According to r2SCAN with spin–orbit coupling, conduction electrons in BaNiO3-type BaTiSe3 (remark: The undoped crystal's own electrons and holes change the coefficient by 10 μV/K or more up to 10²⁰ per cm³ at 300 K, up to 10²¹ at 600 K and up to 10²¹ at 900 K, and the second set's often at heavier doping and lower temperature too. Those values, of which some even have their sign reversed, hang on the overlap, and on giving electrons and holes the same relaxation time. r2SCAN can close a real gap. HSE06 gives these bands no gap) has a thermoelectric power (TEP) at 300 K with doping of 1e+18 per cubic centimetre of -28 μV K⁻¹, a thermoelectric power (TEP) at 300 K with doping of 1e+19 per cubic centimetre of -28 μV K⁻¹, a thermoelectric power (TEP) at 300 K with doping of 1e+20 per cubic centimetre of -29 μV K⁻¹ and a thermoelectric power (TEP) at 300 K with doping of 1e+21 per cubic centimetre of -15 μV K⁻¹.
At the HSE06 with spin–orbit coupling level, mobile holes (h⁺) in Sr3ScRhO6 [R-3c, rhombohedral] shows a thermoelectric power (TEP) at 300 K with doping of 1e+18 per cubic centimetre of 638 μV K⁻¹, a thermoelectric power (TEP) at 300 K with doping of 1e+19 per cubic centimetre of 441 μV K⁻¹, a thermoelectric power (TEP) at 300 K with doping of 1e+20 per cubic centimetre of 254 μV K⁻¹ and a thermoelectric power (TEP) at 300 K with doping of 1e+21 per cubic centimetre of 110 μV K⁻¹.
According to r2SCAN with spin–orbit coupling, holes in YCuHfS4 [Imma] (remark: The undoped crystal's own electrons and holes change the coefficient by 10 μV/K or more up to 10¹⁹ per cm³ at 600 K and up to 10²⁰ at 900 K, and the second set's often at heavier doping and lower temperature too. Those values, of which some even have their sign reversed, hang on the gap, and on giving electrons and holes the same relaxation time. r2SCAN usually makes a gap too narrow. HSE06 gives these bands a gap of 0.99 eV) has a thermoelectric power (TEP) at 300 K with doping of 1e+18 per cubic centimetre of 442 μV K⁻¹, a thermoelectric power (TEP) at 300 K with doping of 1e+19 per cubic centimetre of 255 μV K⁻¹, a thermoelectric power (TEP) at 300 K with doping of 1e+20 per cubic centimetre of 111 μV K⁻¹ and a thermoelectric power (TEP) at 300 K with doping of 1e+21 per cubic centimetre of 61 μV K⁻¹.
According to r2SCAN with spin–orbit coupling, mobile holes (h⁺) in Rb3BAs2 [C2/c, monoclinic] has a thermoelectric power (TEP) at 300 K with doping of 1e+18 per cubic centimetre of 595 μV K⁻¹, a thermoelectric power (TEP) at 300 K with doping of 1e+19 per cubic centimetre of 398 μV K⁻¹, a thermoelectric power (TEP) at 300 K with doping of 1e+20 per cubic centimetre of 213 μV K⁻¹ and a thermoelectric power (TEP) at 300 K with doping of 1e+21 per cubic centimetre of 78 μV K⁻¹.